Computed values

r2SCAN+rVV10 run on Br2IPbRb in P4/mbm, no. 127 finished: theoretical smallest direct gap including spin–orbit coupling (SOC) = 1.05 eV
r2SCAN+rVV10 run on Rb2S2Te in Cmc21, no. 36 finished: theoretical smallest direct gap including spin–orbit coupling (SOC) = 1.38 eV